When Nb6FeP2 (space group P-62m) is calculated with r2SCAN, the enthalpy of formation is -0.54 eV per atom.